{"formula": "a-Zn-Ga-O (cation ratio Zn:Ga = 67:33)", "xc": "r2SCAN+rVV10", "remark": "a learned potential made the glass", "density [g/cm³]": 5.417, "Young's modulus [GPa]": 99.580, "mean coordination of the cations": 4.243, "mean bond length [Å]": 1.947, "formation energy [eV/atom]": -1.717}
{"formula": "tetragonal CuFeI4", "sg": "I-4, #82", "xc": "HSE06", "calculated band gap [eV]": 1.8}
{"formula": "Hf6GeBi2", "sg": "P-62m", "xc": "r2SCAN", "quadrupole coupling size (Bi) [MHz]": 40.1, "highest NQR line (Bi) [MHz]": 6.68}
{"formula": "triclinic C16H8Br2F4N2", "sg": "P-1, #2", "xc": "r2SCAN + SOC", "valence spin splitting [meV]": 0.00, "valence spin splitting coefficient α [eV Å]": 0.00, "conduction spin splitting [meV]": 0.00, "conduction spin splitting coefficient α [eV Å]": 0.00}